{"formula": "FeCo2Ga", "sg": "Fm-3m", "xc": "DFT-r2SCAN", "unit-cell volume [Å³]": 182.4, "number of atoms in the cell": 16}
{"formula": "orthorhombic K2AgSb", "sg": "No. 63", "xc": "r²SCAN+SOC", "volume of the unit cell [Å³]": 547.5, "number of atoms in the cell": 16, "volume per atom [Å³]": 34.22}
{"formula": "Cs2Pb2O3", "sg": "R-3m", "xc": "DFT-HSE06", "conventional cell volume (hexagonal axes) [Å³]": 583.6, "number of formula units Z": 3}
{"formula": "SnSiGe2", "sg": "P-4m2", "xc": "rev-vdW-DF2", "unit-cell volume [Å³]": 102.2, "number of formula units Z": 1}
{"formula": "monoclinic Sr2ZrHfO6", "sg": "No. 14", "xc": "DFT-PBEsol", "unit-cell volume [Å³]": 272.0, "number of formula units Z": 2}
{"formula": "Mo2CoAs3", "sg": "Pnma", "xc": "DFT-r2SCAN", "unit cell volume (24 atoms) [Å³]": 371.5, "volume per atom [Å³]": 15.48}
{"formula": "Ca2YInSe5", "sg": "Cmc21", "xc": "DFT-PBEsol", "unit cell volume (Z = 4) [Å³]": 902.3}
{"formula": "β-GeS2", "sg": "No. 14", "xc": "r²SCAN+rVV10", "volume of the unit cell [Å³]": 1240, "number of atoms in the cell": 48}
{"formula": "LaAg2Sn2", "sg": "I4/mmm", "xc": "PET-OMat-S (machine-learned potential)", "unit cell volume (Z = 2) [Å³]": 250.7}
{"formula": "trigonal TiTeS", "sg": "No. 156", "xc": "r²SCAN+rVV10", "cell volume [Å³]": 70.29, "number of atoms in the cell": 3}
{"formula": "orthorhombic Ti2ZrRuO8", "sg": "No. 71", "xc": "SevenNet-0 (machine-learned potential)", "volume of the unit cell (Z = 2) [Å³]": 274.6, "volume per atom [Å³]": 11.44}
{"formula": "trigonal GeSiO4", "sg": "No. 164", "xc": "SevenNet-0 (machine-learned potential)", "volume of the unit cell [Å³]": 229.4, "number of formula units Z": 2, "volume per atom [Å³]": 19.12}